Simulation summary

B20 MnSi (space group P213) | rev-vdW-DF2 | volume of the conventional unit cell 91.34 Å³ | number of formula units Z 4
monoclinic Cs2KInF4 (space group Cm) | WC | volume of the conventional unit cell 383.0 Å³ | number of formula units Z 2
trigonal RhPd2In6 (space group P-3m1) | GGA-PBEsol | volume of the conventional unit cell 190.4 Å³ | number of formula units Z 1
orthorhombic CmSI (space group Pmmn) | r²SCAN+rVV10 | volume of the conventional unit cell 214.2 Å³ | number of atoms in the cell 6
rock-salt LaTe | rVV10 | volume of the conventional unit cell 280.3 Å³ | number of atoms in the cell 8 | volume per atom 35.04 Å³
monoclinic RbAgHgTe2 (space group C2/m) | GGA-PBEsol | volume of the conventional unit cell (20 atoms) 676.7 Å³
orthorhombic Ce3CoC4 (space group Immm) | r²SCAN | volume of the conventional unit cell 232.2 Å³ | number of formula units Z 2 | volume per atom 14.51 Å³
Cd2GeS4 (space group I-42m) | r²SCAN | volume of the conventional unit cell (Z = 2) 356.1 Å³ | volume per atom 25.44 Å³
orthorhombic SiGeO4 (space group Pnc2) | SevenNet-0+D3(BJ) (machine-learned potential) | volume of the conventional unit cell 101.8 Å³ | number of formula units Z 2
BaAl4 (space group I4/mmm) | GGA-PBEsol | volume of the conventional unit cell 229.2 Å³ | number of atoms in the cell 10
La6BiSe12 (space group R-3) | r²SCAN | volume of the conventional unit cell (hexagonal axes, 57 atoms) 1791 Å³
tetragonal SbAl4N2As3 (space group I-4m2) | MS-PBEl | volume of the conventional unit cell (Z = 2) 358.6 Å³
NaBa3N (space group P63/mmc) | r²SCAN+rVV10 | volume of the conventional unit cell 426.8 Å³ | number of atoms in the cell 10
tetragonal SnCGe2 (space group P-4m2) | LDA | volume of the conventional unit cell 74.73 Å³ | number of formula units Z 1 | volume per atom 18.68 Å³
TeSeO4 (space group Pmc21) | rev-vdW-DF2 | volume of the conventional unit cell (12 atoms) 175.0 Å³
RhPdBi4 (space group I422) | r²SCAN | volume of the conventional unit cell (12 atoms) 286.7 Å³ | volume per atom 23.89 Å³
orthorhombic Lu3TaO7 (space group Amm2) | r²SCAN | volume of the conventional unit cell 282.0 Å³ | number of formula units Z 2
LiNi2Sn (space group Pm-3m) | r²SCAN | volume of the conventional unit cell 214.4 Å³ | number of atoms in the cell 16
tetragonal Tl6SeI4 (space group P4/mnc) | HSE | volume of the conventional unit cell 898.7 Å³ | number of formula units Z 2 | volume per atom 40.85 Å³
WCoGe (space group P63mc) | GGA-PBEsol | volume of the conventional unit cell (Z = 2) 79.67 Å³
tetragonal VMoC2 (space group P4/mmm) | PET-OMAD-S (machine-learned potential) | volume of the conventional unit cell 38.10 Å³ | number of atoms in the cell 4 | volume per atom 9.525 Å³
HgZnSiTe4 (space group I-4) | r²SCAN+rVV10 | volume of the conventional unit cell 428.7 Å³ | number of formula units Z 2
trigonal Li3Mg5 (space group P3m1) | GGA-PBEsol | volume of the conventional unit cell 171.1 Å³ | number of atoms in the cell 8
hexagonal YRh2Al3 (space group P6/mmm) | r²SCAN | volume of the conventional unit cell (18 atoms) 306.7 Å³
rhombohedral TlLi2BiCl6 (space group R-3) | r²SCAN (remark: doubtful) | volume of the conventional unit cell (hexagonal axes, 30 atoms) 870.5 Å³
orthorhombic LiBiSeTe (space group Pmn21) | GGA-PBEsol | volume of the conventional unit cell 214.4 Å³ | number of formula units Z 2
triclinic Mn3CoRu9 (space group P1) | r²SCAN | volume of the conventional unit cell (13 atoms) 174.7 Å³ | volume per atom 13.44 Å³
CsBe4As3 (space group P4/mmm) | GGA-PBEsol | volume of the conventional unit cell (Z = 1) 146.5 Å³
orthorhombic Ti4NbW3Cu4 (space group Amm2) | r²SCAN | volume of the conventional unit cell (Z = 2) 355.0 Å³ | volume per atom 14.79 Å³
NaPd6Si4 (space group P-6m2) | r²SCAN | volume of the conventional unit cell (11 atoms) 166.2 Å³ | volume per atom 15.11 Å³
Sc3Nb (space group I4/mmm) | r²SCAN | volume of the conventional unit cell (8 atoms) 177.5 Å³
Ba2Ga3Si3In2 (space group C2) | PET-OMat-S (machine-learned potential) | volume of the conventional unit cell 493.3 Å³ | number of formula units Z 2 | volume per atom 24.67 Å³